First-principles data

Within PET-OMat-S (machine-learned potential), CrAu₃ intermetallic (Pm3̄m) is found to have a volume of the conventional unit cell of 69.54 Å³ and a number of atoms in the cell of 4.
Ba2AlTaO6 (Fm-3m) was studied in TM, where its volume of the conventional unit cell (Z = 4) equals 506.2 Å³.
Ga₄NP₂As (Pmm2) was studied in DFT-LDA, where its volume of the conventional unit cell (Z = 1) equals 142.7 Å³.
Within r2SCAN+rVV10, Pb3S (C2/m) is found to have a volume of the conventional unit cell (Z = 30) of 3424 Å³.